Sb₃Se₂ (R3̄m) by DFT-r2SCAN => conventional cell volume (hexagonal axes, Z = 3) 426.2 Å³
Ti₂Ni (Fd3̄m) by DFT-PBEsol (remark: doubtful: the cell may not be fully relaxed) => cell volume V (96 atoms) 1384 Å³